Sc2ZrIr3 (P4/mmm, tetragonal) / r2SCAN meta-GGA / formation energy relative to the convex hull 32 meV/atom / cohesive energy (E_coh) 6.89 eV per atom / DOS at the Fermi level 0.39 per eV per atom / band-structure Sommerfeld coefficient γ_band 5.58 mJ/(mol K²) / mass density 12.33 g/cm^3 / formation energy with SOC -1.022 eV per atom
V2ZnN (R-3m, rhombohedral), in the Ti2ZnN lattice / PBEsol+DMFT / Sommerfeld constant 8.968 mJ/(mol K²)
Sr3MgPd8 (R3m, rhombohedral) / r2SCAN meta-GGA / formation energy relative to the convex hull 59 meV/atom / cohesive energy (E_coh) 3.91 eV per atom / DOS at the Fermi level 0.59 per eV per atom / band-structure Sommerfeld coefficient γ_band 16.6 mJ/(mol K²) / mass density 8.11 g/cm^3
Ti4Ir3PtGe4 (P-43m) / PBEsol+DMFT / Sommerfeld constant 41.10 mJ/(mol K²)
Gd2Re3Si5 (P4/mnc, tetragonal) / r2SCAN meta-GGA / formation energy relative to the convex hull 0.0 meV/atom / cohesive energy (E_coh) 6.00 eV per atom / DOS at the Fermi level 0.38 per eV per atom / band-structure Sommerfeld coefficient γ_band 8.9 mJ/(mol K²) / mass density 10.07 g/cm^3 / formation energy with SOC -0.588 eV per atom
Sc2NbB6 (P6/mmm, hexagonal) / PET-OMAD-S (machine-learned potential) / wavenumber of the lowest-lying optical phonon at the Brillouin zone centre (negative if imaginary) 260.7 cm⁻¹ / αV/3 (300 K) 6.599 ×10⁻⁶ K⁻¹ / Grüneisen constant γ at 300 K 1.405 / heat capacity at 300 K under constant pressure 145.17 J/(mol K) / absolute entropy at 298.15 K 101.61 J/(mol K)
Ca2NiAl4Si2 (I4/mmm, tetragonal) / r2SCAN meta-GGA / formation energy relative to the convex hull 0.0 meV/atom / cohesive energy (E_coh) 4.14 eV per atom / DOS at the Fermi level 0.32 per eV per atom / band-structure Sommerfeld coefficient γ_band 6.84 mJ/(mol K²) / mass density 3.00 g/cm^3
CaY4Zn5 (P4/mmm, tetragonal) / r2SCAN meta-GGA / formation energy relative to the convex hull 7 meV/atom / cohesive energy (E_coh) 2.95 eV per atom / DOS at the Fermi level 0.81 per eV per atom / band-structure Sommerfeld coefficient γ_band 19.1 mJ/(mol K²) / mass density 5.22 g/cm^3
Cu2AlS3 (Cc) / r2SCAN meta-GGA / formation energy relative to the convex hull 3 meV/atom / cohesive energy (E_coh) 4.12 eV per atom / DOS at the Fermi level 0.56 per eV per atom / band-structure Sommerfeld coefficient γ_band 7.92 mJ/(mol K²) / mass density 3.83 g/cm^3
Sc3Ru2Ir (P-3m1, trigonal) / r2SCAN meta-GGA / formation energy relative to the convex hull 0.0 meV/atom / cohesive energy (E_coh) 6.08 eV per atom / DOS at the Fermi level 0.48 per eV per atom / band-structure Sommerfeld coefficient γ_band 6.84 mJ/(mol K²) / mass density 8.97 g/cm^3 / formation energy with SOC -0.777 eV per atom
MgCrBO4 (Pnma, orthorhombic) / r²SCAN+U / vibrational entropy at 50 K 1.4 J/(mol K) / vibrational entropy at 100 K 9.8 J/(mol K) / vibrational entropy at 200 K 42.0 J/(mol K) / vibrational entropy at 298 K 78.4 J/(mol K) / vibrational entropy at 600 K 170.8 J/(mol K) / vibrational entropy at 1000 K 252.0 J/(mol K)
MAX-phase V2GaC, (0001) in-plane biaxial strain of -1% / PBEsol+DMFT / Sommerfeld constant 6.492 mJ/(mol K²)